Calculations on C2/m Ni3Sn4(20-1) on Pnma BaCl2(001) with r2SCAN+rVV10 with HSE06 band edges (remark: this method failed a lab check: a barrier's change between two metals on one substrate) yield a φBn of 2.63 eV and a φBp of 3.62 eV.
Calculations on Pna21 BeSiN2(010) on R-3c Al2O3(01-12) with r2SCAN+rVV10 yield a work of separation of 3.32 J m⁻², a closest atomic contact across the interface of 1.65 Å and an interfacial dipole energy of 1.16 eV.
Calculations on Ba6S5 [C2/m] with r2SCAN+rVV10 yield a minimum barium–sulfur bond distance d_min of 3.10 Å.
With HSEsol, we obtain for Sb2GaN2As [P3m1] a wavenumber of the lowest-lying optical phonon at the Brillouin zone centre (negative if imaginary) of 75.10 cm-1.
With r²SCAN, we obtain for Cd1 F6 Rh1 [R-3] a percent change in lattice parameter a per 1% change in volume of 0.49 and a relative change in cell parameter c (%) for a relative volume change of 1% of 0.01.
With r2SCAN+rVV10, we obtain for C8H8Br2O [P21] a principal EFG component Vzz at the O site of 15.3 ×10²¹ V/m², an asymmetry parameter of the electric field gradient at O of 0.77, an O NQCC (absolute value) of 9.44 MHz and a highest ν_NQR(O) of 2.59 MHz.
Calculations on TaZrMn4 [F-43m] (on the lattice of HfZrMn4) with r²SCAN yield a density of states N(E) averaged over approximately EF ± 0.2 eV of 0.597 states/eV per atom, a near-EF spin polarization of 49.59 % and a maximum spin magnetic moment on a single atom of 1.980 μ_B.
With r²SCAN, we obtain for the P(N)-F(i) complex in hexagonal gallium nitride (remark: F_i can rearrange into a lower defect) an E_bind for P(N) (q = 0) + F(i) (q = +1) -> (P(N)–F(i)) (q = +1) (energy cost of separating the pair) of 1.55 eV and an E_bind for P(N) (q = 0) + F(i) (q = -1) -> (P(N)–F(i)) (q = -1) (energy cost of separating the pair) of 0.00 eV.
With r²SCAN, we obtain for MgCdSeS [R3m] a powder SHG coefficient of 7.21 pm/V, a max. d_SHG (all polarizations parallel) of 12.0 pm/V and a Miller coefficient of 0.119 pm/V.
With r2SCAN+rVV10 shifted to the HSE06 gap, we obtain for C11H19NO [P21] a RI (long-wavelength limit) of 1.66, an electronic contribution to the dielectric constant of 2.77, a 589 nm refractive index of 1.68, a birefringence in the long-wavelength limit of 0.129, an optical anisotropy Δn (589 nm) of 0.146 and an Abbe number Vd of 43.
Calculations on C7H14O2Cl2 [P1] with r2SCAN + spin-orbit coupling yield a r2SCAN+SOC band gap of 5.35 eV.
With MACE-MPA-0 (machine-learned potential), we obtain for Ca1 Cd1 O2 [P3121] a mean atomic volume of 16.9 Å^3/atom.
With r2SCAN+D4, we obtain for Y2Bi2Te3 [R-3m] a shear modulus of 14 GPa and an elastic modulus (E) of 35 GPa.
With r²SCAN, we obtain for Al on Hf's site next to In on Hf's site in monoclinic HfO2 [P21/c] (remark: the host may rearrange around Al_Hf–In_Hf(0)) a transition level (0/2-) above Ev of 0.72 eV.
With r²SCAN, we obtain for LiPO3 (lithium metaphosphate) [P21/c] a mean Li Bader volume of 3.3 Å3, a mean P Bader volume of 2.9 Å3 and a mean O Bader volume of 17.4 Å3.
With HSE06+D3(BJ), we obtain for Mo1 Te6 V2 [C2/m] a theoretical band gap Eg of 0.00 eV.
With r²SCAN, we obtain for Ce1 Ni1 Zn1 [P-62m] a spectral extent of optical hyperbolicity of 0.00 eV and an absorptive part ε2 of the interband dielectric function averaged from 800 to 2500 nm of 45.
With r2SCAN + spin-orbit coupling, we obtain for mobile electrons in Au1 O6 Sm3 [P-1] a (PF/τ)_max (300 K) of 9.2 ×10¹⁰ W/(m K² s), a (PF/τ)_max (600 K) of 17 ×10¹⁰ W/(m K² s) and a (PF/τ)_max (900 K) of 23 ×10¹⁰ W/(m K² s).
Calculations on C1 Sc1 Ti2 Zn1 [P4/mmm] with r²SCAN yield a reflectance (λ = 450 nm) of 51 %, a reflectance (λ = 550 nm) of 50 %, a reflectance (λ = 633 nm) of 48 % and a reflectance (λ = 650 nm) of 48 %.
Calculations on F-43m ZnTe(110) on Fm-3m YN(100) with r2SCAN+rVV10 yield a work of separation of 0.491 J m⁻², a closest atomic contact across the interface of 1.99 Å and an interfacial dipole energy of 1.47 eV.
Calculations on Au1 Pd6 Sb2 [C2/m] with r²SCAN yield a Pd-4d N(EF) per eV per Pd atom of 0.32, an Au-5d N(EF) per eV per Au atom of 0.12, a Sb-5s N(EF) per eV per Sb atom of 0.17 and a Sb-5p N(EF) per eV per Sb atom of 0.40.
With r2SCAN+rVV10, we obtain for Au (110) [Fm-3m]/Sc2O3 (110) [Ia-3] a closest atomic contact across the interface of 2.23 Å and an interfacial dipole energy of 1.49 eV.
Calculations on Br2 O2 Rb2 [P-3m1] with r2SCAN+rVV10 yield a mean Rb Bader volume of 29.2 Å3, a mean Br Bader volume of 45.9 Å3 and a mean O Bader volume of 16.8 Å3.
Calculations on Bi in place of Si at the interface of NiSi2(110) on Si(110) (1.59×10¹⁴ per cm²) with r²SCAN (remark: an idealized interface; this method failed its lab check) yield a segregation energy relative to bulk silicon of -0.55 eV, an energy of segregation to the interface from within NiSi2 of -1.70 eV, a ΔE for impurity transfer (bulk Si → bulk NiSi2) of 1.15 eV and an electron Schottky barrier height shift, doped minus undoped of -0.09 eV.
Calculations on Ag1 Ba1 Si6 [P4/mmm] with SOGGA11 yield a density of states N(E) averaged over approximately EF ± 0.2 eV of 0.327 states/eV per atom.
With r²SCAN, we obtain for hilgardite-3A (Ca2B5O9Cl·H2O) [P1] a H 1s electron count per atom (filled states) of 0.3, a VBM-referenced center of mass of the occupied H 1s partial DOS of -7.36 eV, a B 2p electron count per atom (filled states) of 1.1, a VBM-referenced center of mass of the occupied B 2p partial DOS of -5.13 eV, an O 2p electron count per atom (filled states) of 5.0 and a VBM-referenced center of mass of the occupied O 2p partial DOS of -3.13 eV.
With r²SCAN, we obtain for Au2 Sb1 Sn1 [Pmmm] a D(EF) of 0.44 per eV per atom.
Calculations on Cd2 S4 Si1 [I-42m] with r2SCAN+rVV10 shifted to the HSE06 gap yield a direct absorption onset at α = 1 μm⁻¹ of 3.74 eV, a theoretical absorption onset relative to the band gap of 0.45 eV, a direct absorption onset at α = 10 μm⁻¹ of 4.40 eV, a 589 nm absorption coefficient due to k-conserving transitions of 0.00 per μm and an ideal solar cell efficiency for a 0.5 μm thick absorber with direct absorption only of 0.4 %.
With r²SCAN, we obtain for rhombohedral boron carbide (at 300 K) a median mean free path of heat carriers of 350 nm, a κ-weighted median phonon speed of 8.0 km s⁻¹ and a median phonon scattering time for heat-carrying modes of 41 ps.
Calculations on largely disordered OsZr on top of a-HfO2, interfacial oxygen 2 nm⁻² with r2SCAN with HSE06 band edges (remark: a learned potential made the glass; doubtful) yield a φBp of 4.181 eV.
With r²SCAN, we obtain for Au9 Ge2 Sr3 [Pnnm] a density of states at the Fermi level with spin-orbit coupling of 0.37 per eV per atom.
Calculations on Ag3 Cs3 P2 [R-3m] with PBEsol yield an E_form of -0.33 eV/atom.